Computed values

| Formula | Symmetry | Case | Theory | Remark | Result |
|---|---|---|---|---|---|
| Ba1 O3 Sn2 | C2/c, No. 15 | oxygen vacancy (V$_{O}$), site 4e at 0 0.63 0.25 | HSE06 hybrid DFT | further charges may be stable | transition level ε(2+/1+) measured from the VBM 0.28 eV; transition level ε(2+/1+) measured down from the CBM 1.44 eV; transition level ε(1+/0) measured from the VBM 0.59 eV; donor ionization energy (1+/0) 1.14 eV |
| Ti2CuSb3 | P-4m2 | - | r2SCAN meta-GGA | - | modulus of rigidity (G) 53.9 GPa; elastic modulus 137 GPa; Poisson's ratio ν 0.27; ρ$_{calc}$ 7.35 g cm⁻³; B 101 GPa; universal anisotropy index (5G_V/G$_R$ + K$_V$/K$_R$ − 6) 0.44 |
| IrNiSi | F-43m | Ga substituting for Si, 1 in 8 | r2SCAN meta-GGA | - | lattice parameter a 5.462 Å; ⟨d$_{NN}$⟩ (dopant site, 8-fold coordination) 2.418 Å; change in average atomic volume 1.067 % |
| O4 Pd1 Zn2 | Imma, No. 74 | - | GW (G₀W₀@HSE06) | - | computed lowest direct bandgap 2.70 eV; Z(VBM) 0.77; QP renormalization factor Z$_{CBM}$ 0.80; computed band gap with SOC 2.25 eV; computed direct gap E$_g$,dir with spin-orbit coupling included 2.71 eV |
| a-Ta$_{0.61}$Co$_{0.22}$Al$_{0.09}$Si$_{0.08}$ | - | - | r2SCAN meta-GGA | a learned potential made the glass | volumetric mass density 13.436 g cm⁻³; average coordination number Z 12.417; average distance between bonded atoms 2.833 Å; ΔE$_f$ -0.079 eV per atom |
| Cs2 O5 Pu1 | P4/mmm, No. 123 | - | r²SCAN+rVV10 | - | VB1–VB2 splitting 0.00 eV |
| Mo16 O44 Y1 | P1, No. 1 | - | r²SCAN+U | - | computed lowest direct bandgap 0.95 eV |
| marcasite-type ruthenium diarsenide | Pnnm, No. 58 | - | rVV10 | - | ΔE$_f$ -0.30 eV per atom |
| As1 Si1 Te3 | R-3, No. 148 | - | r²SCAN+rVV10 | - | VB1–VB2 splitting 0.67 eV |
| lead sesquioxide (10-2)/trigonal silica (10-10) interface | - | - | r²SCAN+rVV10 | - | closest atomic contact across the interface 1.63 Å; interface dipole -3.86 eV |
| Ba4 Fe1 O8 Ta1 | Cmmm, No. 65 | - | HSE06 hybrid DFT | - | computed lowest direct bandgap 3.23 eV; computed band gap with SOC 3.18 eV |
| Mg8 Pd1 Sn2 | Immm, No. 71 | - | r2SCAN meta-GGA | - | ratio of absorption cross-section to particle volume for a small sphere suspended in water at wavelengths of 400 to 700 nm 9.1 μm²/μm³; ratio of absorption cross-section to particle volume for a small sphere suspended in water at wavelengths of 700 to 1350 nm 3.4 μm²/μm³ |
| Chevrel-phase NaMo$_6$Se$_8$ | - | - | r2SCAN meta-GGA | - | occupation n_4d per Mo atom 5.1; E$_F$-referenced center of mass of the occupied Mo 4d partial DOS -2.47 eV; occupation n_4p per Se atom 4.4; E$_F$-referenced center of mass of the occupied Se 4p partial DOS -3.22 eV |
| Cd2B2O5 | P-1 | holes | r²SCAN + spin-orbit coupling | - | (S²σ/τ)_max at T = 300 K 13 ×10¹⁰ W/(m K² s) |
| Fe2 Ge7 Y3 | Cmmm, No. 65 | - | r2SCAN meta-GGA | - | average volume per atom 18.6 Å³ per atom |
| Co1 Ru1 Si3 V1 | R3m, No. 160 | +1% biaxial strain in the (0001) plane | r²SCAN+rVV10 | - | average volume per atom 14.0 Å³ per atom |